Calculated properties

crystal & space group & system & theory & result \\
\hline
HfZrO4 & Pc & Y on Zr's site next to interstitial H, an ordered alloy & HSE06 & binding energy (positive if they attract) (Y_Zr(0) + H_i(+1) → Y_Zr–H_i(+1)) 0.10 eV; binding energy (positive if they attract) (Y_Zr(-1) + H_i(+1) → Y_Zr–H_i(0)) 0.21 eV; binding energy (positive if they attract) (Y_Zr(-1) + H_i(-1) → Y_Zr–H_i(-2)) 0.17 eV \\
C$_{10}$H$_{10}$Na$_{2}$O$_{8}$S$_{2}$ & P2$_{1}$/c, monoclinic & self-trapped hole (STH) & r²SCAN+rVV10 & trapping energy 0.25 eV; level above valence band 0.74 eV; distortion energy 0.49 eV \\